According to r2SCAN+rVV10, cubic potassium hexabromotellurate has an electron band mass of 0.38 m₀.
At the r2SCAN meta-GGA level, YScGa4 (Immm) shows a plasma energy ħω_p of 4.63 eV, a r.m.s. Fermi speed of 6.43 ×10⁵ m/s, a figure of merit ρ_0λ of 15.3 ×10⁻¹⁶ Ω m², a minimum plasma frequency of 3.89 eV, a Drude plasma energy (maximum over directions) of 4.97 eV and a product of resistivity and electron mean free path along the most favourable axis of 13.6 ×10⁻¹⁶ Ω m².
According to r2SCAN+U+rVV10 shifted to the HSE06 gap, the calcium lead cobalt chloride Ca2PbCoCl8 (P2/m) has a RI at 589 nm (vibration direction 38° from a) of 1.82, an index of refraction at 589 nm for light polarized 37° from the c-axis of 1.85 and a RI at 589 nm (along b) of 1.89.
At the r2SCAN+D3(BJ) level, FIrS (R3m) shows a V/N of 15.8 Å³ per atom.
At the r2SCAN meta-GGA level, Li3O6SbZn2 (C2/m) shows a modulus of rigidity (G) of 61 GPa and an E-modulus of 155 GPa.
At the GGA-PBEsol level, Ga7N3Sb4 (R3) shows a frequency of the lowest Γ-point optical mode (negative values denote imaginary frequencies) of 61.31 cm^-1.
At the r2SCAN meta-GGA level, the hafnium tantalum lead carbide Hf2Ta2Pb2C3 (R-3m) shows a formation enthalpy of -0.58 eV atom⁻¹.
At the r2SCAN meta-GGA level, ruthenium (P63/mmc) shows an α_V/3 at 100 K of 5.4 ×10⁻⁶ K⁻¹, an α_V/3 at 200 K of 7.6 ×10⁻⁶ K⁻¹, an α_V/3 at 300 K of 8.1 ×10⁻⁶ K⁻¹, an α_V/3 at 400 K of 8.4 ×10⁻⁶ K⁻¹, an α_V/3 at 500 K of 8.5 ×10⁻⁶ K⁻¹ and an α_V/3 at 700 K of 8.7 ×10⁻⁶ K⁻¹. Experiment gives Ru (hcp, P63/mmc) a linear thermal expansion coefficient of 6.4 10⁻⁶/K.
At the r2SCAN with spin–orbit coupling level, electron transport in 4H-zinc selenide shows a thermopower at 600 K for a doping level of 1e+18 cm⁻³ of -324 μV/K, a thermopower at 600 K for a doping level of 1e+19 cm⁻³ of -146 μV/K and a thermopower at 600 K for a doping level of 1e+20 cm⁻³ of -45 μV/K.
At the PET-OMAD-S (machine-learned potential) level, Zn8SeTe7 (P3m1) (-3% biaxial strain in the (10-10) plane) shows a V/N of 26.4 Å³ per atom.
According to r2SCAN meta-GGA, Cr3Si-type Nb3Rh has a plasma frequency of 3.9 eV, a r.m.s. band velocity at the Fermi level of 0.44 ×10⁶ m/s, a N(E_F) for both spins of 0.50 per eV per atom, a λ of 0.43, an electron–phonon transport coupling constant λ_tr of 0.43 and a λ_tr-weighted median phonon energy of 17 meV.
According to SCAN, ordered In0.625Ga0.375S (Pm) has a directionally averaged hole effective mass (harmonic mean) of 0.649 m₀.
At the r2SCAN meta-GGA level, the (101) surface plane of strontium cobalt osmium oxide Sr2CoOsO6 (I4/m) (Co termination above O and, on the other side, O termination above SrO, O and Os) shows a γ_avg of 1.16 J m⁻² and a half the trace of the mean surface stress tensor (tensile positive) of -1.3 N/m.
According to r2SCAN meta-GGA, intermetallic Y3Zn3In2 (Cmcm) has a ρλ along the worst axis of 31.1 ×10⁻¹⁶ Ω m² and a charge-current spin polarization P_j of 6 %.
According to AMSET (r2SCAN's bands fitted to HSE06's, with spin-orbit coupling), BrGeSi (P-3m1) (temperature: 300, bands: hse06, carriers: electrons, doping: 19) has a thermoelectric power from AMSET for 10¹⁹ electrons/cm³ at 300 K of -125 μV/K, a peak n-type thermoelectric power factor S²σ at 300 K from AMSET of 12.5 μW/(cm K²), an n-type PF_max at 300 K (AMSET, best axis) of 18.6 μW/(cm K²), a ratio of the maximum n-type power factor along the best axis to the worst-axis power factor at the same carrier concentration (AMSET, 300 K) of 49.1 and a maximum n-type thermoelectric figure of merit at 300 K for an assumed κ_L of 0.33.
At the r2SCAN meta-GGA level, C2NTi6 (P42/mnm) shows an ω_p (E ∥ a) of 3.5 eV and a plasma energy along the c axis of 4.1 eV.
At the PBEsol with spin–orbit coupling level, breithauptite (nickel antimonide) (P63/mmc) shows a plasma frequency of 6.2 eV, a r.m.s. band velocity at the Fermi level of 0.72 ×10⁶ m/s, a N(E_F) for both spins of 0.48 per eV per atom, a λ of 0.28, an electron–phonon transport coupling constant λ_tr of 0.31 and a λ_tr-weighted median phonon energy of 15 meV.
According to r2SCAN+rVV10, P63/mmc Mg(10-10) on Fm-3m SrSe(100) has a minimum distance across the interface d_min of 2.70 Å and a potential step due to the interface dipole of 0.907 eV.
At the PBEsol+SOC level, Zr2SnB (R-3m) (remark: doubtful) shows a mean Fermi speed of 5.609 10⁵ m/s.
According to r2SCAN meta-GGA, AsS2Sc4Se (P2/m) has an unscreened Drude plasma frequency ħω_p of 4.18 eV, a minimum Drude plasma frequency over polarization directions of 3.78 eV, a lowest plasmon frequency of 18.72 eV, a LSPR quality factor −ε′/ε″ (λ = 633 nm) of 0.00, a solar absorptance α_s (opaque) of 49 % and a visible light transmittance of a 10 nm film of 66 %.
At the r2SCAN meta-GGA level, intermetallic Hf3V8Sn (P3m1) shows an EFG tensor eigenvalue V_zz for Sn of -2.11 ×10²¹ V/m² and a quadrupole asymmetry parameter for tin of 0.24.
At the the study of a defect (r2SCAN, against HSE06's band edges) level, a substitutional scandium impurity at the titanium site (ScTi) in titanium tin oxide Ti3SnO8 (Immm) shows an E_f(defect) at E_F = (E_V + E_C)/2 for the most favorable chemical potentials of 0.33 eV and a formation energy of the defect on its preferred site (Fermi level at midgap, most favourable chemical potentials) of 0.33 eV.
At the r2SCAN meta-GGA level, intermetallic RhInGa2 (Cmcm) shows a V/N of 17.3 Å³ per atom.
At the r2SCAN with HSE06 band edges level, the Gd3Si5/Si(100) contact, with segregated Sr (remark: this method failed its lab check; 4f levels left out) shows an E_c − E_F at the interface of 0.28 eV and an E_F − E_v at the interface of 0.84 eV.